Calculated properties

PET-MAD-S 1.6 (machine-learned potential) run on GeBiSbTe4 (I-4m2) finished: cell volume (Z = 2) = 457.0 Å³
r2SCAN+SOC run on InGa5P3As3 (P3m1, #156) finished: unit cell volume = 268.3 Å³, number of atoms in the cell = 12, volume per atom = 22.36 Å³
vdW-DF-cx run on Cr23C6 (Fm-3m, #225) finished: volume of the conventional unit cell = 1143 Å³, number of atoms in the cell = 116
r2SCAN+U run on Ra2GdWO6 (P63/mmc, #194) finished: cell volume (Z = 4) = 653.6 Å³
r2SCAN meta-GGA run on Zr8Ge8Sb2AsTe5 (Pmm2, #25) finished: unit cell volume = 532.6 Å³, number of formula units Z = 1, volume per atom = 22.19 Å³
DFT (PBEsol) run on FeCoPt2 (P4/mmm, #123) finished: unit cell volume = 52.76 Å³, number of formula units Z = 1
rev-vdW-DF2 run on ZrSe2 (P-3m1, #164) finished: unit-cell volume = 75.70 Å³, number of formula units Z = 1, volume per atom = 25.23 Å³
r2SCAN meta-GGA run on TiNb6MoC8 (Fm-3m, #225) finished: cell volume (Z = 4) = 704.6 Å³, volume per atom = 11.01 Å³